First-principles data

[r²SCAN] Sc6Rh7Al16 (space group Fm-3m), (100) surface, ending in Sc4Rh3 over 4 Al and, on the other side, ending in 4 Al over 4 Al and Sc: surface energy γ̄ (mean of top and bottom surfaces) = 1.85 J/m2, azimuthally averaged mean surface stress (tensile > 0) = 1.5 N/m
[r²SCAN] (111) cubic PdSrSi surface (space group P213), a half-occupied layer of Sr termination above Pd and, on the other side, a half-occupied layer of Sr termination above Si: surface energy γ̄ (mean of top and bottom surfaces) = 1.17 J/m2, azimuthally averaged mean surface stress (tensile > 0) = 0.2 N/m
[r²SCAN] (001) orthorhombic Pd5Y3 surface (space group Cmcm), Pd termination above 2 Y and, on the other side, YPd3 termination above Pd: surface energy γ̄ (mean of top and bottom surfaces) = 1.25 J/m2, azimuthally averaged mean surface stress (tensile > 0) = 1.5 N/m
[r²SCAN] C14 WBe2 (space group P63/mmc), (10-10) surface, ending in 2 Be over 2 Be and W2Be and, on the other side, ending in 2 Be over W2Be: surface energy γ̄ (mean of top and bottom surfaces) = 3.51 J/m2, azimuthally averaged mean surface stress (tensile > 0) = 2.4 N/m
[r2SCAN+rVV10] (101) chalcopyrite SnZnAs2 surface (space group I-42d), As termination above Zn and, on the other side, Zn termination above As: surface energy γ̄ (mean of top and bottom surfaces) = 0.95 J/m2, azimuthally averaged mean surface stress (tensile > 0) = 1.2 N/m
[r²SCAN] Sc6CN2 (space group C2/m), (001) surface, ending in half a plane of N over Sc, Sc and N and, on the other side, ending in half a plane of N over Sc, Sc and C: surface energy γ̄ (mean of top and bottom surfaces) = 1.91 J/m2, azimuthally averaged mean surface stress (tensile > 0) = 0.4 N/m
[r²SCAN] (111) cubic InPt4La surface (space group F-43m), 3 Pt termination above In and, on the other side, La termination above Pt: surface energy γ̄ (mean of top and bottom surfaces) = 1.30 J/m2, azimuthally averaged mean surface stress (tensile > 0) = 1.9 N/m
[r²SCAN] (100) E-phase NiTiSi surface, Ni termination above Si and, on the other side, Ti termination above Ti: surface energy γ̄ (mean of top and bottom surfaces) = 2.75 J/m2, azimuthally averaged mean surface stress (tensile > 0) = 1.6 N/m
[r²SCAN] (10-10) trigonal Mg3Sc9O2 surface (space group P-3m1), ScMg termination above 2 Sc and, on the other side, 2 Sc termination above ScMgO, 2 Sc and ScMgO: surface energy γ̄ (mean of top and bottom surfaces) = 1.35 J/m2, azimuthally averaged mean surface stress (tensile > 0) = 0.6 N/m
[r²SCAN] (10-10) hexagonal Sn6Mn6Hf surface (space group P6/mmm), HfMn2Sn2 termination above 2 Sn and, on the other side, 2 Sn termination above 4 Mn: surface energy γ̄ (mean of top and bottom surfaces) = 0.99 J/m2, azimuthally averaged mean surface stress (tensile > 0) = 0.9 N/m
[r²SCAN] (0001) hexagonal GaV3C2 surface (space group P63/mmc), V termination above C and, on the other side, Ga termination above V: surface energy γ̄ (mean of top and bottom surfaces) = 2.40 J/m2, azimuthally averaged mean surface stress (tensile > 0) = 0.6 N/m
[r²SCAN] (001) monoclinic Sn4Zn2Ca3 surface (space group C2/m), Ca termination above ZnSn and, on the other side, Sn termination above Ca: surface energy γ̄ (mean of top and bottom surfaces) = 0.66 J/m2, azimuthally averaged mean surface stress (tensile > 0) = 1.1 N/m
[r²SCAN] (210) tetragonal AlIr5Mg2B2 surface (space group P4/mbm), Mg termination above Mg and Ir3Al and, on the other side, Ir2B2 termination above Ir: surface energy γ̄ (mean of top and bottom surfaces) = 2.28 J/m2, azimuthally averaged mean surface stress (tensile > 0) = 1.6 N/m
[r²SCAN] (001) tetragonal IrTbSi3 surface (space group I4mm), Tb termination above Si and, on the other side, Ir termination above 2 Si: surface energy γ̄ (mean of top and bottom surfaces) = 1.75 J/m2, azimuthally averaged mean surface stress (tensile > 0) = 1.4 N/m
[r2SCAN+rVV10] (0001) rhombohedral Hf4BaS8 surface (space group R-3m), 4 S termination above 4 Hf and, on the other side, Ba termination above 4 S: surface energy γ̄ (mean of top and bottom surfaces) = 0.50 J/m2, azimuthally averaged mean surface stress (tensile > 0) = -0.1 N/m
[r²SCAN] (10-10) trigonal RhSrTeO6 surface (space group P312), a half-occupied layer of SrO2 termination above Rh and, on the other side, a half-occupied layer of SrO2 termination above Te: surface energy γ̄ (mean of top and bottom surfaces) = 1.23 J/m2, azimuthally averaged mean surface stress (tensile > 0) = -0.3 N/m
[r²SCAN] (0001) hexagonal PdNiP surface (space group P-62m), Ni3P2 termination above Pd3P and, on the other side, Pd3P termination above Ni3P2: surface energy γ̄ (mean of top and bottom surfaces) = 1.17 J/m2, azimuthally averaged mean surface stress (tensile > 0) = 1.9 N/m
[r²SCAN] (011) orthorhombic Yb8Si11 surface (space group Imm2), Yb termination above Si and, on the other side, YbSi termination above Si: surface energy γ̄ (mean of top and bottom surfaces) = 1.10 J/m2, azimuthally averaged mean surface stress (tensile > 0) = 0.7 N/m